DFT results

When Cu2GaMnSe4 (Ama2) is calculated with DFT-PBEsol (remark: not the ground state), the density of states N(E) averaged over approximately EF ± 0.4 eV is 0.390 states/eV per atom, the near-EF spin polarization is 41.88 %, the max. atomic spin moment ms is 3.949 μB and the E − E(I4̄2m ordering) is 10.67 meV atom⁻¹.

We ran r²SCAN+rVV10+SOC on tetragonal BiSn₂In₂Sb (P4̄m2) and found that its density of states N(E) averaged over approximately EF ± 0.4 eV is 0.449 states/eV per atom.